Simulation summary

| Crystal | Symmetry | Functional | Result |
|---|---|---|---|
| stannite Ag2ZnGeS4 | - | r2SCAN | conventional cell volume (Z = 2) 342.9 Å³ |
| He2MgNiF6 | R-3 | r2SCAN+U | conventional cell volume (hexagonal axes) 318.0 Å³; number of formula units Z 3; volume per atom 10.60 Å³ |
| Al2AsBi | R3m | PBEsol | conventional cell volume (hexagonal axes) 326.1 Å³; number of atoms in the cell 12 |
| TiTaCr4 | F-43m | r2SCAN | conventional cell volume (Z = 4) 322.3 Å³ |
| CaPdP2O6 | R3 | r2SCAN | conventional cell volume (hexagonal axes, 30 atoms) 450.2 Å³ |
| Hg3SSeTe | Imm2 | Stillinger-Weber (force field) | conventional cell volume (12 atoms) 345.3 Å³ |
| CaLaCuFeO6 | Pc | r2SCAN+U | conventional cell volume 223.6 Å³; number of atoms in the cell 20 |
| Mg2AlGa3O8 | R-3m | PBEsol | conventional cell volume (hexagonal axes) 428.7 Å³; number of atoms in the cell 42 |